Computed values

YAg4Al (space group F-43m), keeping the YAg4In lattice
functional: optB88-vdW
remark: doubtful: the average over energy may be far from the value at the Fermi level itself, and can even change the other way
average DOS within approximately ±0.2 eV of the Fermi level: 0.205 states/eV per atom

CaSeO3 (space group Pnma)
functional: r2SCAN
volume: 14.4 A^3/atom

NaPbMnH6 (space group F-43m)
functional: BEEF-vdW
frequency of the lowest Γ-point optical mode (negative values denote imaginary frequencies): 42.16 cm-1

AgHfNbC (space group P2/m)
functional: PBEsol
incompressibility: 156 GPa

Lu3BC3 (space group Cmcm)
functional: r2SCAN
bare intraband plasma frequency ħω_p: 2.08 eV
lowest-energy plasmon: 17.24 eV
opaque-surface solar absorptance α_sol: 65 %
VLT (10 nm film): 46 %
width of the energy range where the principal components of Re ε differ in sign: 0.00 eV
interband ε2 averaged over 800–2500 nm: 7.7

La3Mn2Ge7 (space group Cmmm)
functional: r2SCAN
mean atoms-in-molecules (AIM) basin volume for La: 22.1 Å³
mean atoms-in-molecules (AIM) basin volume for Mn: 14.1 Å³
mean atoms-in-molecules (AIM) basin volume for Ge: 23.2 Å³

diamond-cubic Ge, O at an interstitial site, at the defect's most favorable μ limit
functional: r²SCAN with HSE06 band edges
remark: further charges may be stable
defect formation energy at mid-gap: 1.24 eV

LaScCu2Si2 (space group P-3m1)
functional: r2SCAN
volume: 18.4 A^3/atom

trirutile MnSb2O6, (112) surface plane
functional: r2SCAN
work function Φ: 5.26 eV

ordered GeSe0.75S0.25 (space group P-1), Ta-for-Ge substitution, 2i Wyckoff site with reduced coordinates (0.24, 0.62, 0.62)
functional: DD-RSH-CAM
trap level Et − Ev (2+/+): 0.35 eV
trap depth Ec − Et (2+/+): 1.10 eV
trap level Et − Ev (+/0): 0.69 eV
trap depth Ec − Et (+/0): 0.76 eV
trap level Et − Ev (0/-): 1.11 eV
trap depth Ec − Et (0/-): 0.34 eV

Ba2MgSeO6 (space group Fm-3m), (110) surface, 5.6 Å film
functional: HSE06
E_vac − E_VBM: 6.17 eV

hexagonal cadmium sulfide (10-10) on magnesium fluoride (110)
functional: r²SCAN+rVV10 with HSE06 band edges
VBM of CdS relative to MgF2: 4.24 eV
CBM of CdS relative to MgF2: -3.20 eV

BaMg2Al2N4 (space group Cm), evaluated at temperature T = 600 K
functional: r2SCAN
lattice thermal conductivity (kL): 5.9 W/(m K)
κ_lat without phonon-isotope scattering: 5.9 W/(m K)
lattice thermal conductivity κL for 100 nm grains: 4.2 W/(m K)
lattice contribution to the thermal diffusivity: 2.0 mm²/s
isochoric heat capacity per unit volume: 2.95 MJ/(m³ K)
anharmonic linewidth/frequency (heat-capacity-weighted, %): 2.2

ScPtGe (space group Pnma)
functional: r2SCAN
modulus of elasticity in shear: 53.2 GPa
Young's modulus of elasticity: 143 GPa
transverse contraction ratio: 0.34
mass density: 9.97 g/cm³
bulk modulus: 144 GPa
universal anisotropy index A^U: 0.74

CaAgSn3 (space group Cm)
functional: r2SCAN
real part of the dielectric function at 633 nm: 0.00
imaginary part of the dielectric constant at a wavelength of 633 nm: 22

1L bismuth telluride supported on rhodium ditelluride
functional: r²SCAN+rVV10
work of adhesion W_adh for rigid separation: 0.320 J/m^2
interlayer distance: 3.271 Å
contact work function: 5.200 eV